DFT results

According to MACE-MPA-0 (machine-learned potential), RuWO5 [#38] has a conventional cell volume (Z = 2) of 190.7 Å³. According to r2SCAN+rVV10, HgIn2PaBr6 [#5] has a unit cell volume (Z = 2) of 647.8 Å³ and a volume per atom of 32.39 Å³. At the SevenNet-0 (machine-learned potential) level, HfZr2SiO8 [#8] shows a unit-cell volume of 318.5 Å³ and a number of atoms in the cell of 24. According to r2SCAN, tetragonal antiperovskite Cr3NAs (remark: doubtful) has a conventional cell volume of 228.5 Å³ and a number of formula units Z of 4. At the r2SCAN level, MgGeN2 [#160] shows a unit-cell volume (hexagonal axes) of 143.1 Å³, a number of formula units Z of 3 and a volume per atom of 11.92 Å³. At the r2SCAN level, CuPS3 [#136] shows a conventional cell volume of 523.8 Å³ and a number of formula units Z of 4. At the PBE level, D022 NbPd3 [#139] shows a cell volume (8 atoms) of 124.6 Å³. According to r2SCAN, In2WN4 [#148] has a volume of the unit cell (hexagonal axes, 126 atoms) of 2105 Å³. According to r2SCAN, Cu2CaGeSe4 [#121] has a unit cell volume of 383.4 Å³, a number of formula units Z of 2 and a volume per atom of 23.96 Å³. At the PBEsol level, SrRh2SiGe [#107] shows a unit cell volume (Z = 2) of 179.7 Å³. At the r2SCAN level, AuCu5 [#189] shows a volume of the unit cell of 75.39 Å³, a number of formula units Z of 1 and a volume per atom of 12.57 Å³. According to PBEsol, kesterite Cu2CdGeSe4 has a unit cell volume of 363.0 Å³ and a number of atoms in the cell of 16. At the LDA level, C15 ZrV2 [Fd-3m] shows a volume of the conventional unit cell of 370.9 Å³ and a number of formula units Z of 8. According to PET-OMAD-S (machine-learned potential), W3Mo [#2] has a cell volume of 124.9 Å³, a number of formula units Z of 2 and a volume per atom of 15.62 Å³. At the PET-OMAD-S+D3(BJ) (machine-learned potential) level, Al4Se3S [#156] shows a unit cell volume of 180.3 Å³, a number of formula units Z of 1 and a volume per atom of 22.53 Å³. According to MACE-MPA-0 (machine-learned potential), In4AlP3As2 [#119] has a conventional cell volume of 530.4 Å³ and a number of atoms in the cell of 20. According to AM05, UAl3 [Pm-3m] has a unit cell volume of 74.52 Å³, a number of formula units Z of 1 and a volume per atom of 18.63 Å³. According to HSE06, WRuCoPt [#47] has a unit cell volume of 55.57 Å³ and a number of atoms in the cell of 4. According to rVV10, Pb3Sn3SeS5 [Cm] has a unit cell volume (Z = 2) of 667.2 Å³. At the PET-MAD-S 1.6 (machine-learned potential) level, TiTaNb2 [#225] shows a unit cell volume (Z = 4) of 286.4 Å³. At the N12 level, LaSc3As4Se4 [#6] shows a unit cell volume of 242.5 Å³ and a number of formula units Z of 1. At the r2SCAN level, HfScIr2 [#225] shows a conventional cell volume of 273.1 Å³, a number of atoms in the cell of 16 and a volume per atom of 17.07 Å³. At the Stillinger-Weber (force field) level, CdHgSeTe [#160] shows a cell volume V (hexagonal axes) of 370.7 Å³, a number of formula units Z of 3 and a volume per atom of 30.89 Å³. According to MACE-MPA-0 (machine-learned potential), anatase TiO2 [I41/amd] has a conventional cell volume of 141.7 Å³, a number of atoms in the cell of 12 and a volume per atom of 11.81 Å³.